DFT results

When CdCr2PaO8 (I-4m2) is calculated with r2SCAN+U, the me* is 4.90 m_0.

We ran r2SCAN shifted to the HSE06 gap on NaLiCdF4 (Imma) and found that its direct absorption onset at α = 1 μm⁻¹ is 6.90 eV, its theoretical offset of the absorption onset above the band gap is 0.66 eV, its direct absorption onset at α = 10 μm⁻¹ is 7.52 eV, its 589 nm absorption coefficient due to k-conserving transitions is 0.00 per μm and its ideal solar conversion efficiency of a 0.5 micron thick PV cell without phonon-assisted absorption is 0.0 %.

We ran HSE06, on the structure from HSEsol, of the electrons alone, at long wavelengths on TiPoO4 (Cmc21) and found that its index of refraction calculated with HSE06 is 2.359 and its HSE06-calculated refractive-index anisotropy Δn is 0.070.

When orthorhombic Mn3Ru13 (Amm2, #38) is calculated with r2SCAN meta-GGA, the shear modulus of elasticity is 153 GPa and the Young's modulus of elasticity is 382 GPa.